First-principles data

When Mn$_{3}$(P$_{2}$O$_{7}$)$_{2}$ in P$\bar{1}$ is calculated with r²SCAN+U, the shear modulus G is 23.9 GPa, the elastic modulus (E) is 58.5 GPa, the lateral contraction ratio ν is 0.22, the crystallographic density D$_{x}$ is 3.10 g/cm3, the bulk modulus of elasticity is 13.7 GPa and the A^U is 15. When hole transport in CuHg$_{2}$AlTe$_{4}$ in Pmn2$_{1}$ is calculated with HSE06 + spin-orbit coupling, the Seebeck coefficient (1e+18 cm⁻³ doping, 300 K) is 371 μV/K, the Seebeck coefficient (1e+20 cm⁻³ doping, 300 K) is 99 μV/K and the Seebeck coefficient (1e+21 cm⁻³ doping, 300 K) is 23 μV/K. We ran r2SCAN on Li$_{2}$P$_{2}$S$_{6}$ in C2/m and found that its average longitudinal optical (LO) phonon energy is 33 meV. We ran r²SCAN+rVV10 on amorphous B-N-H (46 at.% N and 8 at.% H, balance B, 2.975 g/cm3) (remark: a learned potential made the glass; the glass is under strong stress) and found that its Cahill-Pohl minimum thermal conductivity at room temperature is 2.0 W m⁻¹ K⁻¹, its Cahill-Pohl minimum thermal conductivity at high temperature is 4.8 W m⁻¹ K⁻¹, its longitudinal wave velocity is 13.5 km/s and its transverse acoustic velocity is 8.01 km/s. We ran r²SCAN with HSE06 band edges on interstitial H (H$_\text{i}$) in Ca$_{2}$VO$_{4}$Cl in Pbcm and found that its free-to-bound emission linewidth at room temperature (hole capture in charge state 0) is 0.74 eV. When Na$_{3}$NiGa$_{2}$O$_{6}$ in C2/m is calculated with r²SCAN+U shifted to the HSE06 gap, the refractive index in the long-wavelength limit is 1.97, the ε$_{inf}$ is 3.86, the refractive index at 589 nm is 2.08, the birefringence in the long-wavelength limit is 0.288, the Δn(589 nm) is 0.406 and the energy at which direct absorption first reaches 1 per micrometre is 2.39 eV. When Al on Ge's site in Na4GeO4 in P-1 is calculated with r²SCAN with HSE06 band edges (remark: further charges may be stable), the full width at half maximum of the emission band at room temperature for electron capture at charge 0 is 0.66 eV. When antisite Ge on the S sublattice (Ge$_\text{S}$) in layered monoclinic GeS$_{2}$ (4e (0.33, 0.03, 0.8), under optimal growth conditions for forming this defect) is calculated with r²SCAN+rVV10 with HSE06 band edges, the E$_{form}$ at the VBM (q = +2) is -0.46 eV, the E$_{form}$ at the VBM (q = +1) is 0.64 eV, the E$_{form}$ at the VBM (q = 0) is 1.42 eV, the E$_{form}$ at the VBM (q = -1) is 3.54 eV and the E$_{form}$ at the VBM (q = -2) is 6.02 eV.